| crystal | space group | method | formation energy [eV per atom] | experiment |
|---|---|---|---|---|
| α-manganese sulphate | - | vdW-DF2 | -1.48 | formation enthalpy -254.6 kcal/mol (298 K, evaluated from literature data) |
| orthorhombic Cu3In4 | Cmmm, orthorhombic | r²SCAN | 0.05 | - |
| Ca2HoBiMn4O12 | Pm | r²SCAN | -2.51 | - |
| AuGaSe2 | P42/m | r2SCAN+rVV10 | -0.38 | - |
| hexagonal WTi4C5 | P-6m2, hexagonal | optB86b-vdW | -0.26 | - |
| Y6TeO12 | R-3 | r2SCAN+rVV10 | -3.47 | - |
| triclinic C46H44N6S2 | P-1, triclinic | r2SCAN+D3(BJ) | -0.02 | - |